We ran r2SCAN on Ca2LaTaN4 in #31 (at 600 K) and found that its 50% quantile of the κ_L-weighted phonon frequency distribution is 49 cm^-1 and its 90% quantile of the κ_L-weighted phonon frequency distribution is 161 cm^-1.
We ran HSE06 on the (101) surface of Li2CuSn2 in #141 (8.6 Å film) (remark: doubtful: it includes the strain energy of another functional's geometry) and found that its surface energy γ is 0.74 J/m².
When the trigonal GeO2(10-11)/HfGeO4(001) heterojunction is calculated with r2SCAN+rVV10 with HSE06 band edges, the barrier height for holes going from GeO2 to HfGeO4 is 0.0749 eV and the barrier height for electrons going from HfGeO4 to GeO2 is -0.736 eV.
When MoO2IBr in #9 is calculated with r2SCAN+rVV10, the effective electron mass in the c direction is 0.29 m0, the conduction-band effective mass along the bc-plane normal is 1.8 m0 and the b-axis electron effective mass is 6.4 m0.
When NbSi in #63 is calculated with r2SCAN, the unscreened Drude plasma energy is 5.50 eV, the lowest unscreened intraband plasma energy over electric-field directions is 4.69 eV, the lowest volume plasmon energy E_p is 20.25 eV, the solar absorptivity of the opaque material is 43 %, the T_lum (film thickness 10 nm) is 23 % and the spectral extent of optical hyperbolicity is 0.00 eV.
We ran r2SCAN+rVV10 on NaCl-type thallium monoiodide and found that its electron effective mass is 0.31 m0.
We ran r2SCAN+SOC on NaCaP3O9 in #2 and found that its spin-orbit-induced spin splitting in the valence band is 0.00 meV, its valence-band spin-splitting constant is 0.00 eV Å, its conduction-band spin splitting is 0.00 meV and its conduction-band spin-splitting constant α is 0.00 eV Å.
When Mn2(SO3)(OH)2 in #62 is calculated with r2SCAN+U, the magnitude of e²qQ/h at the H site is 0.295 MHz, the highest NQR transition frequency for H is 0.223 MHz, the electric field gradient V_zz at S is -20.0 ×10²¹ V/m², the (V_xx − V_yy)/V_zz at the S site is 0.02, the magnitude of e²qQ/h at the S site is 33.5 MHz and the highest NQR transition frequency for S is 16.8 MHz.
We ran rSCAN on CsMg2Cd2As3 in P4mm and found that its m_h* (harmonic average over directions) is 0.435 m0.
When Sr8BiSb3Se2 in #5 is calculated with G0W0@r2SCAN (with r2SCAN's spin-orbit coupling added), the smallest direct bandgap in single-shot GW (G₀W₀) with spin–orbit effects is 1.84 eV and the computed E_g,dir − E_g (G0W0+SOC) is 0.00 eV.
We ran HSE06+BSE on C4H5N3O2 in P1 (+2% uniaxial strain along [010], other dimensions held) and found that its E_b (lowest direct exciton) is 2.768 eV and its lowest bright exciton energy is 2.246 eV.
We ran r2SCAN+rVV10 on La10Os2I15 in #2 and found that its average Bader volume per La atom is 24.5 Å3, its average Bader volume per Os atom is 38.0 Å3 and its average Bader volume per I atom is 50.7 Å3.